InO8P2Y (space group I-4m2, No. 119) by r2SCAN => unit-cell volume 275.9 Å³, number of formula units Z 2
Si5O(AsO4)6 (space group R-3) by r²SCAN+rVV10 => unit-cell volume (hexagonal axes) 1400 Å³, number of formula units Z 3, volume per atom 12.96 Å³
GaLaZn (space group P6_3/mmc, No. 194) by PET-OMat-S (machine-learned potential) => unit-cell volume (Z = 2) 141.3 Å³
Sr3OTe2 (space group P-3m1) by SevenNet-0 (machine-learned potential) => unit-cell volume (Z = 1) 180.4 Å³